* YRuZn<sub>4</sub> (#216): MS2 unit-cell volume 363.6 Å³, number of atoms in the cell 24, volume per atom 15.15 Å³
* WSe<sub>4</sub> (#124): HSE06 unit-cell volume (Z = 2) 219.6 Å³
* CdCr<sub>2</sub>SnO<sub>6</sub> (#146): SevenNet-0 (machine-learned potential) unit-cell volume (hexagonal axes) 349.8 Å³, number of atoms in the cell 30
* Lu<sub>4</sub>Ta<sub>2</sub>O<sub>11</sub> (#2): PBE unit-cell volume 214.9 Å³, number of atoms in the cell 17, volume per atom 12.64 Å³